First-principles data

compound; symmetry; functional; result
Am2Br6Li; C2/m; r²SCAN+rVV10; μ_Am 6.18 μB
MnTe8Ti4; R-3m; r²SCAN+rVV10; μ_Mn 4.37 μB
Co2GaGe; P4/mmm; DFT-r2SCAN; μ_Co 0.83 μB
CrMgO7P2; P-1; r²SCAN+U; μ_Cr 3.11 μB
CuF6TcTl; P312; DFT-r2SCAN; "μ_Cu 0.11 μB; μ_Tc 1.68 μB; μ_F 0.06 μB"
Fe4GaTi; F-43m; DFT-r2SCAN; "μ_Ti -1.17 μB; μ_Fe 2.30 μB; μ_Ga -0.10 μB"
BaGeIrMg2; P4/mmm; DFT-r2SCAN; "μ_Ba 0.08 μB; μ_Ir 0.11 μB"
CuF6Zn; P-31c; DFT-r2SCAN; "μ_Cu 0.81 μB; μ_Zn -0.10 μB; μ_F 0.04 μB"